Calculations on YIn2Ga2N5 [No. 44] with PBEsol (remark: doubtful) yield a static dielectric constant ε_0 of 13.4. Calculations on Na2CsNbO4 [I-42m] with r2SCAN+D3(BJ) yield a static dielectric constant ε_0 of 6.3. Calculations on Sr2OPo [No. 129] (under +4.5% shear between [001] and [110]) with PBEsol yield a static dielectric constant ε_0 of 14.3. Calculations on Hg2As3Br [No. 15] with r2SCAN and r2SCAN+rVV10 yield a static dielectric constant ε_0 of 19.4. With r2SCAN, we obtain for MgBeGe2P4 [No. 82] a static dielectric constant ε_0 of 11.0. With r2SCAN, we obtain for α-lithium aluminum hexahydride a static dielectric constant ε_0 of 9.0. With PBEsol, we obtain for Na4AuIBrCl [No. 10] (ε_[001] = +0.8%, uniaxial) a static dielectric constant ε_0 of 7.8. With PBEsol, we obtain for half-Heusler titanium nickel tin (remark: doubtful) a static dielectric constant ε_0 of 30.2. With PBEsol, we obtain for BaGe4O9 (barium tetragermanate) [No. 150] (ε_biax = +1.6% in the (11-20) plane) a static dielectric constant ε_0 of 12.1. With PBEsol, we obtain for Na6Al2As3P [No. 8] (remark: doubtful) a static dielectric constant ε_0 of 17.5. With PBEsol, we obtain for Sr2SeH2 [No. 139] (under +4.5% shear between [110] and [001]) a static dielectric constant ε_0 of 12.9. With r2SCAN, we obtain for Li2TaNbO6 [No. 99] a static dielectric constant ε_0 of 30.6. With r2SCAN, we obtain for metanatrolite (Na2Al2Si3O10) [No. 5] a static dielectric constant ε_0 of 7.6. Calculations on calcite-type ScBO3 [R-3c] with r2SCAN yield a static dielectric constant ε_0 of 13.1. Calculations on Zn3WN4 [No. 121] with PBEsol yield a static dielectric constant ε_0 of 13.4. Calculations on calcite-type VBO3 [R-3c] with PBEsol+U yield a static dielectric constant ε_0 of 10.0. With r2SCAN, we obtain for CsCaCO3F [No. 187] a static dielectric constant ε_0 of 8.8. With PBEsol, we obtain for scheelite-type barium molybdate (+2.4% axial strain along [100] at fixed cross-section) a static dielectric constant ε_0 of 10.6. When unstrained BaMoO4 (I41/a) is measured, the static permittivity is 9.3 (ceramic, microwave frequency). Calculations on Rb3ClI2 [No. 164] with PBEsol yield a static dielectric constant ε_0 of 5.5. With HSEsol, we obtain for Ta2Mo2O11 [No. 2] a static dielectric constant ε_0 of 30.1. With r2SCAN, we obtain for Cs3PO4 [Pnma] a static dielectric constant ε_0 of 8.5. Calculations on SrPt4P6 [No. 15] with r2SCAN yield a static dielectric constant ε_0 of 19.8. Calculations on Ra2LaPO6 [Fm-3m] with PBEsol yield a static dielectric constant ε_0 of 22.1. With r2SCAN+U and HSE06, we obtain for Cs2NaMnF6 [No. 12] a static dielectric constant ε_0 of 6.5.